Calculated properties

Within DFT (LDA), RuCo3Ag (R3m) (at 8 GPa) is found to have a net spin moment of 0.91 Bohr magnetons per atom.

KNi10Ge5 (P4/m) was studied in DFT-r2SCAN, where its net spin moment equals 0.00 Bohr magnetons per atom.

Within DFT-r2SCAN, Ba3Al4 (Immm) is found to have a net spin moment of 0.10 Bohr magnetons per atom.

TlCuIF2 (P21/m) was studied in DFT-r2SCAN, where its net spin moment equals 0.20 Bohr magnetons per atom.

MoFe2Rh (I4/mmm) was studied in DFT-PBEsol, where its net spin moment equals 0.25 Bohr magnetons per atom.

W3GeSi5 (P-4m2) was studied in DFT-r2SCAN, where its net spin moment equals 0.00 Bohr magnetons per atom.

Ba3Bi2FeO9 (P-3m1) was studied in r²SCAN+U, where its net spin moment equals 0.00 Bohr magnetons per atom.

Within DFT-r2SCAN, Y5Co19 (R-3m) is found to have a net spin moment of 1.19 Bohr magnetons per atom.

Within DFT-r2SCAN, MgZr2In (I4/mmm) is found to have a net spin moment of 0.00 Bohr magnetons per atom.

Ba2GaIrO6 (Fm-3m) was studied in DFT-r2SCAN, where its net spin moment equals 0.20 Bohr magnetons per atom.

Within DFT-r2SCAN, GaAsO4 (I-4) is found to have a net spin moment of 0.00 Bohr magnetons per atom.

Hf3Ti2Rh3 (P63/mcm) was studied in DFT-r2SCAN, where its net spin moment equals 0.00 Bohr magnetons per atom.

Within DFT-r2SCAN, CsNdO2 (R-3m) (under an applied pressure of 4 GPa) is found to have a net spin moment of 0.75 Bohr magnetons per atom.

Within r²SCAN+rVV10, Si2O3NH (I212121) is found to have a net spin moment of 0.00 Bohr magnetons per atom.

Within r²SCANh, stannite Cu2HgSiTe4 is found to have a net spin moment of 0.00 Bohr magnetons per atom.

Cu2BeSiTe4 (Pmn21) was studied in HSE06+D3, where its net spin moment equals 0.00 Bohr magnetons per atom.

Within DFT-r2SCAN, Ag4HfF10 (I4/m) is found to have a net spin moment of 0.13 Bohr magnetons per atom.

Within DFT-r2SCAN, Na2PuZr2S6 (C2/m) is found to have a net spin moment of 0.00 Bohr magnetons per atom.

La5Re2O12 (C2/m) was studied in DFT-r2SCAN, where its net spin moment equals 0.00 Bohr magnetons per atom.

ReHfSe4 (Cmmm) was studied in DFT-PBEsol, where its net spin moment equals 0.15 Bohr magnetons per atom.

Within DFT-r2SCAN, Ba4LaPd3O12 (C2/m) is found to have a net spin moment of 0.05 Bohr magnetons per atom.

Ti2Cu3 (I4/mmm) (+0.5% equibiaxial strain in (001)) was studied in DFT-PBEsol, where its net spin moment equals 0.13 Bohr magnetons per atom.

Within r²SCAN+U, Mn2CrO5 (P2/c) is found to have a net spin moment of 1.25 Bohr magnetons per atom.

Ti4Cu2Ga5 (P2/m) was studied in DFT-r2SCAN, where its net spin moment equals 0.00 Bohr magnetons per atom.

Within r²SCAN+rVV10, RuOClF (Imm2) is found to have a net spin moment of 0.00 Bohr magnetons per atom.

Within r²SCAN+U, BiCr(PO4)2 (P-3m1) is found to have a net spin moment of 0.00 Bohr magnetons per atom.

Fe4Ni2ZnGa (P-4m2) was studied in MS-B86bl, where its net spin moment equals 1.23 Bohr magnetons per atom.

ZrTiPbO2 (Cmcm) was studied in r²SCAN+rVV10, where its net spin moment equals 0.22 Bohr magnetons per atom.

La2AuSn (Amm2) was studied in DFT-r2SCAN, where its net spin moment equals 0.00 Bohr magnetons per atom.

ScBN2 (I-42d) was studied in DFT-r2SCAN, where its net spin moment equals 0.00 Bohr magnetons per atom.

MnPtS4 (C2/m) was studied in rev-vdW-DF2, where its net spin moment equals 0.47 Bohr magnetons per atom.

Within DFT-HSE06, LaMnGe (P4/nmm) (uniaxial [001] strain of +2%) is found to have a net spin moment of 1.27 Bohr magnetons per atom.